Simulation summary

melt-quenched amorphous Te-Se-Ge-Sb (17 at.% Se, 6 at.% Ge and 6 at.% Sb, balance Te); r²SCAN with HSE06's shift (remark: a learned potential made the glass); refractive index at a wavelength of 1550 nm 4.331
melt-quenched amorphous Te-Ge-Sb (39 at.% Ge and 20 at.% Sb, balance Te); r²SCAN with HSE06's shift (remark: a learned potential made the glass); refractive index at a wavelength of 1550 nm 4.875
melt-quenched amorphous Te-Sb (24 at.% Sb, balance Te); r²SCAN with HSE06's shift (remark: a learned potential made the glass); refractive index at a wavelength of 1550 nm 4.906
melt-quenched amorphous Se-Si (38 at.% Si, balance Se); r²SCAN with HSE06's shift (remark: a learned potential made the glass); refractive index at a wavelength of 1550 nm 2.162
melt-quenched amorphous Se-Si-As-Te (31 at.% Si, 19 at.% As and 13 at.% Te, balance Se); r²SCAN with HSE06's shift (remark: a learned potential made the glass); refractive index at a wavelength of 1550 nm 2.573
melt-quenched amorphous Ge-S-Te-Si (30 at.% S, 23 at.% Te and 17 at.% Si, balance Ge); r²SCAN with HSE06's shift (remark: a learned potential made the glass); refractive index at a wavelength of 1550 nm 3.173
melt-quenched amorphous Se-Si (5 at.% Si, balance Se); r²SCAN with HSE06's shift (remark: a learned potential made the glass); refractive index at a wavelength of 1550 nm 2.550
melt-quenched amorphous Se-As (16 at.% As, balance Se); r²SCAN with HSE06's shift (remark: a learned potential made the glass); refractive index at a wavelength of 1550 nm 2.774
melt-quenched amorphous Te-Sb-Ge (39 at.% Sb and 17 at.% Ge, balance Te); r²SCAN with HSE06's shift (remark: a learned potential made the glass); refractive index at a wavelength of 1550 nm 5.377
melt-quenched amorphous Te-As-Sb (37 at.% As and 22 at.% Sb, balance Te); r²SCAN with HSE06's shift (remark: a learned potential made the glass); refractive index at a wavelength of 1550 nm 4.700
melt-quenched amorphous Se-Te-Ge (30 at.% Te and 14 at.% Ge, balance Se); r²SCAN with HSE06's shift (remark: a learned potential made the glass); refractive index at a wavelength of 1550 nm 3.045
melt-quenched amorphous Se-Ge (41 at.% Ge, balance Se); r²SCAN with HSE06's shift (remark: a learned potential made the glass); refractive index at a wavelength of 1550 nm 2.873
melt-quenched amorphous Se-Te-Ge (30 at.% Te and 22 at.% Ge, balance Se); r²SCAN with HSE06's shift (remark: a learned potential made the glass); refractive index at a wavelength of 1550 nm 3.095
amorphous Ge25Sb10Se65; r²SCAN with HSE06's shift (remark: a learned potential made the glass); refractive index at a wavelength of 1550 nm 2.582
melt-quenched amorphous Se-Sb-Ge (32 at.% Sb and 19 at.% Ge, balance Se); r²SCAN with HSE06's shift (remark: a learned potential made the glass); refractive index at a wavelength of 1550 nm 3.784
melt-quenched amorphous Te-As-Ge (34 at.% As and 29 at.% Ge, balance Te); r²SCAN with HSE06's shift (remark: a learned potential made the glass); refractive index at a wavelength of 1550 nm 4.273
melt-quenched amorphous Te-Ge-Se (21 at.% Ge and 21 at.% Se, balance Te); r²SCAN with HSE06's shift (remark: a learned potential made the glass); refractive index at a wavelength of 1550 nm 3.908
melt-quenched amorphous Te-Sb-Ge (40 at.% Sb and 13 at.% Ge, balance Te); r²SCAN with HSE06's shift (remark: a learned potential made the glass); refractive index at a wavelength of 1550 nm 5.439
melt-quenched amorphous Se-Ge-Te (11 at.% Ge and 5 at.% Te, balance Se); r²SCAN with HSE06's shift (remark: a learned potential made the glass); refractive index at a wavelength of 1550 nm 2.637